{"compound": "orthorhombic BaSrSn3", "space_group": "Cmcm, no. 63", "method": "DFT-r2SCAN", "mean Bader basin volume (Ba) [Å³]": 31.1, "mean Bader basin volume (Sr) [Å³]": 22.6, "mean Bader basin volume (Sn) [Å³]": 42.3}